Calculated properties

- MnCu₃Te₂Se₂ [No. 35]: vdW-DF-cx (remark: another spin order may be lower) total spin moment 2.01 μB/formula unit
- beta-VSO₅: DFT (r2SCAN) total spin moment 0.00 μB/formula unit